Calculated properties

At the r2SCAN+rVV10 level, HfO₂(001) (baddeleyite structure) with an Ir(111) overlayer (remark: this method failed a lab check: a work of adhesion's change between two substrates) shows a work of interfacial separation per unit area of 1.48 J m⁻², a min(W_sep, 2γ_metal) of 1.48 J m⁻² and a wetting angle of 119 °. At the r2SCAN+rVV10 level, cubic InP(110) on a SnSe(010) (Cmcm) substrate, lattice match 2 shows an interface separation energy of 0.438 J m⁻², a minimum atom–atom distance between film and substrate of 2.87 Å and an interface dipole barrier of 0.451 eV. At the r2SCAN+rVV10 level, cubic Pd₁₃Te₃(110) on a cubic KCl(100) substrate, lattice match 2 (remark: this method failed a lab check: work of separation) shows an interface separation energy of 0.496 J m⁻². At the r2SCAN+rVV10 level, CsCl-type TmTl(100) on a cubic ZnGa₂O₄(100) substrate (remark: this method failed a lab check: work of separation) shows an interface separation energy of 4.77 J m⁻². At the r2SCAN+rVV10 level, P4/nmm SnO(001) on C2/c PrNbO4(010) shows an interface separation energy of 0.63 J m⁻², a minimum atom–atom distance between film and substrate of 3.19 Å and an interface dipole barrier of -0.22 eV. At the r2SCAN+rVV10 level, fcc Pb(110) on a monoclinic Cu₂SiS₃(010) substrate (remark: this method failed a lab check: work of separation) shows an interface separation energy of 0.69 J m⁻². At the r2SCAN+rVV10 level, hexagonal Sc₅Si₃(0001) on a tetragonal BaS₃(101) substrate (remark: this method failed a lab check: work of separation) shows an interface separation energy of 3.66 J m⁻². At the r2SCAN+rVV10 level, bcc Ta(110) on a tetragonal WSi₂(110) substrate, lattice match 3 shows an interface separation energy of 5.20 J m⁻², a minimum atom–atom distance between film and substrate of 2.61 Å and a V_CPD of 0.678 eV. According to r2SCAN+rVV10, tetragonal AlInP₂(100) [zincblende (110)] on a cubic TiPtGe(110) substrate has an interface separation energy of 2.73 J m⁻², a minimum atom–atom distance between film and substrate of 2.46 Å and an interface dipole barrier of 0.02 eV. At the r2SCAN+rVV10 level, I4/mmm TaNi2(110) on P-3m1 TiS2(0001) (remark: this method failed a lab check: work of separation) shows an interface separation energy of 2.17 J m⁻². According to r2SCAN+rVV10, P31c Ge3N4(10-10) on Fm-3m PbF2(110) has an interface separation energy of 1.39 J m⁻², a minimum atom–atom distance between film and substrate of 1.77 Å and an interface dipole barrier of 0.396 eV. At the r2SCAN+rVV10 level, P63/mmc Pt2B(0001) on Fm-3m PbSe(111) (remark: this method failed a lab check: work of separation) shows an interface separation energy of 0.87 J m⁻². According to r2SCAN+rVV10, orthorhombic ScGe₂(010) on a hexagonal Si₃N₄(101̄0) substrate (remark: this method failed a lab check: work of separation) has an interface separation energy of 2.40 J m⁻². According to r2SCAN+rVV10, cubic CoSi₂(111) on a monoclinic Ta₂O₅(110) substrate (remark: this method failed a lab check: work of separation) has an interface separation energy of 1.26 J m⁻². At the r2SCAN+rVV10 level, TaN(101̄1) (ε-TaN structure) with a Re(0001) overlayer shows a work of interfacial separation per unit area of 3.79 J m⁻², a min(W_sep, 2γ_metal) of 3.79 J m⁻², a wetting angle of 80 ° and a vertical distance across the interface of 1.53 Å. According to r2SCAN+rVV10, I4/mcm Fe2B(101) on Cmcm TlI(010) (remark: this method failed a lab check: work of separation) has an interface separation energy of 0.76 J m⁻². According to r2SCAN+rVV10, P-3m1 SnSe2(0001) on Pm-3m CsHgF3(100) has an interface separation energy of 0.45 J m⁻², a minimum atom–atom distance between film and substrate of 2.72 Å and an interface dipole barrier of -0.70 eV. At the r2SCAN+rVV10 level, hexagonal LiO(101̄2) on a tetragonal AgLaOS(001) substrate shows an interface separation energy of 0.97 J m⁻², a minimum atom–atom distance between film and substrate of 2.30 Å and an interface dipole barrier of -1.15 eV. According to r2SCAN+rVV10, hexagonal Ti(0001) on a hexagonal MoN(112̄0) substrate has an interface separation energy of 5.86 J m⁻², a minimum atom–atom distance between film and substrate of 2.08 Å and a V_CPD of 0.689 eV. At the r2SCAN+rVV10 level, β-WP₂(010) on a cubic MgSe₂(100) substrate (remark: this method failed a lab check: work of separation) shows an interface separation energy of 0.46 J m⁻². At the r2SCAN+rVV10 level, I4/mmm In(101) on R-3 CaSnF6(01-12) (remark: this method failed a lab check: work of separation) shows an interface separation energy of 0.20 J m⁻². At the r2SCAN+rVV10 level, P-3m1 MgI2(0001) on R-3m NiBr2(0001) shows an interface separation energy of 0.181 J m⁻², a minimum atom–atom distance between film and substrate of 3.80 Å and an interface dipole barrier of -0.0230 eV. At the r2SCAN+rVV10 level, rhombohedral Ga₂O₃(011̄2) on an orthorhombic K₂S₃(010) substrate shows an interface separation energy of 0.901 J m⁻², a minimum atom–atom distance between film and substrate of 2.47 Å and an interface dipole barrier of 2.59 eV. At the r2SCAN+rVV10 level, orthorhombic CoAsS(100) on a tetragonal SrWO₄(001) substrate, lattice match 2 shows an interface separation energy of 0.975 J m⁻², a minimum atom–atom distance between film and substrate of 2.12 Å and an interface dipole barrier of 0.891 eV.